{"compound": "LiCeClF4", "space_group": "C2/m", "method": "r2SCAN", "electrons per atom (filled shells, F 2p)": 5.5, "band centre from the valence band top (filled shells, F 2p) [eV]": -3.08}